Ti₃N₂ (R-3c, rhombohedral) by r²SCAN → cell volume (hexagonal axes) 333.6 Å³, number of atoms in the cell 30
FeB-type lanthanum monosilicide by r2SCAN+rVV10 → unit cell volume (8 atoms) 205.0 Å³
scheelite-type yttrium orthovanadate (I4₁/a, tetragonal) by r²SCAN → unit cell volume 283.2 Å³, number of formula units Z 4, volume per atom 11.80 Å³
Mg₂CoAl₃ (P6₃/mmc, hexagonal) by r²SCAN → unit-cell volume 191.9 Å³, number of atoms in the cell 12, volume per atom 16.00 Å³